hexagonal ZrCu3Al2 (space group P6/mmm) was studied in r²SCAN, where its saturation magnetic polarisation J_s equals 0.069 T and its DOS spin polarization at E_F equals 0.0 %.

Within DFT-LDA, triclinic Bi3SbS4Br4 (space group P1) (+2.4% biaxial strain in the (100) plane) is found to have a volume of 27 Å^3/atom.

Within HSE, cubic PbSi7C8 (space group F-43m) is found to have a calculated minimum direct band gap of 2.312 eV.

Within r²SCAN, orthorhombic Sc11Cu4Al9(230) (space group Cmmm) is found to have a workfunction of 4.0 eV.